PET-OMat-S (machine-learned potential) predicts that Nb$_2$WMoO$_8$ (C2/m, no. 12) (remark: doubtful: it relaxed to a cell whose proportions differ from the given one's by over 8%) has a cell volume V of 298.5 Å³ and a number of formula units Z of 2.
PET-OMAD-S (machine-learned potential) predicts that PbSn3Te3Se (Amm2) has a cell volume V (16 atoms) of 486.4 Å³.
r2SCAN+U+rVV10 predicts that AgFeBr4 (P-42c) has a cell volume V (12 atoms) of 375.8 Å³.
PBEsol predicts that Pt$_2$Al$_3$ (P$\bar{3}$m1, no. 164) has a cell volume V of 79.35 Å³ and a number of formula units Z of 1.
PBEsol predicts that Ba2Al3Si (P-6m2) has a cell volume V of 171.3 Å³ and a number of atoms in the cell of 6.
MACE-MPA-0 (machine-learned potential) predicts that Pt$_3$Sn$_2$Pb (R32, no. 155) has a cell volume V (hexagonal axes, Z = 6) of 776.4 Å³.
r2SCAN predicts that Pb$_2$CoPaS$_5$ (Cmc2$_1$, no. 36) has a cell volume V of 857.9 Å³ and a number of atoms in the cell of 36.
r2SCAN+U+rVV10 gives Pb$_2$CdMnS$_2$Br$_4$ (C2/m, no. 12) a cell volume V of 530.0 Å³ and a number of atoms in the cell of 20.
r2SCAN+rVV10 gives IrB$_{26}$N$_{27}$ (Cm, no. 8) a cell volume V (Z = 2) of 954.7 Å³.
PBEsol predicts that SiGe4C (Cm) has a cell volume V (12 atoms) of 218.1 Å³.
r2SCAN gives CaMgHg (Pnma, no. 62) a cell volume V of 309.5 Å³, a number of formula units Z of 4 and a volume per atom of 25.79 Å³.
PBEsol predicts that A15 V$_3$Ga has a cell volume V of 105.5 Å³, a number of formula units Z of 2 and a volume per atom of 13.19 Å³.
PBEsol gives TaMo$_6$ (R$\bar{3}$m, no. 166) a cell volume V (hexagonal axes) of 327.6 Å³, a number of formula units Z of 3 and a volume per atom of 15.60 Å³.
PBEsol gives KCaPO$_4$ (P2$_1$/c, no. 14) a cell volume V of 939.0 Å³ and a number of formula units Z of 8.
MACE-MPA-0 (machine-learned potential) gives Ag$_2$InAlS$_2$Se$_2$ (P1, no. 1) a cell volume V of 202.7 Å³ and a number of formula units Z of 1.
BEEF-vdW predicts that Sc$_4$C$_2$F$_3$ (P$\bar{3}$m1, no. 164) has a cell volume V (Z = 1) of 123.5 Å³ and a volume per atom of 13.72 Å³.
MACE-MPA-0 (machine-learned potential) predicts that MoRu (Pm-3m) has a cell volume V of 29.97 Å³, a number of formula units Z of 1 and a volume per atom of 14.99 Å³.
LDA predicts that LaLuNb$_2$O$_8$ (Cm, no. 8) has a cell volume V (Z = 2) of 312.7 Å³.
SG4 predicts that Sn$_2$Te$_2$Se (Cmc2$_1$, no. 36) has a cell volume V (20 atoms) of 570.7 Å³.
AM05 gives TaRh (Pmma, no. 51) a cell volume V (4 atoms) of 61.81 Å³.
r2SCAN+rVV10 predicts that MoO$_3$ (Cmcm, no. 63) has a cell volume V (16 atoms) of 196.3 Å³.
rMS-RPBEl gives Ga4AsSb3 (Pmm2) a cell volume V of 223.5 Å³, a number of formula units Z of 1 and a volume per atom of 27.94 Å³.
HISS gives FeCo2Zn (Fm-3m) a cell volume V of 203.9 Å³ and a number of atoms in the cell of 16.
r2SCAN predicts that CsInI2 (C2/c) has a cell volume V of 835.9 Å³, a number of atoms in the cell of 16 and a volume per atom of 52.24 Å³.